Simulation summary

When TiC (#194) is calculated with GGA-PBEsol, the isotropic aggregate V$_{P}$ is 9.596 km/s, the transverse sound velocity v$_{t}$ of the polycrystalline aggregate is 5.524 km/s and the Debye temperature (elastic) is 834.1 K. As measured, TiC (Fm-3m) has a longitudinal speed of sound of 10.09 km/s (ceramic, 96% dense, pulse-echo ultrasonic), a transverse speed of sound of 6.1 km/s (ceramic, 96% dense, pulse-echo ultrasonic) and a Debye temperature of 929 K (300 K).